First-principles data

## tetragonal ZnY2SiN4 in I-42m, tetragonal
RPA@r2SCAN results
remark: doubtful: it includes the strain energy of another functional's geometry
formation energy: -1.04 eV per atom

## omeiite (OsAs2) in Pnnm
r2SCAN results
EFG tensor eigenvalue Vzz for As: -16.5 ×10²¹ V/m²
quadrupole asymmetry parameter for arsenic: 0.47
absolute value of the nuclear quadrupole coupling constant of arsenic: 124 MHz
highest NQR transition frequency for As: 64.1 MHz

## cubic CdS(100)/cubic GaAs(100), coincidence cell 2
r2SCAN+rVV10 results
valence band offset of the film with respect to the substrate: -1.00 eV

## trigonal Mg3Nb6O11(11-20)/monoclinic HfSe3(001)
r2SCAN+rVV10 results
ideal work of separation: 1.16 J/m^2
shortest interatomic distance across the interface: 2.41 Å
interfacial dipole: -1.74 eV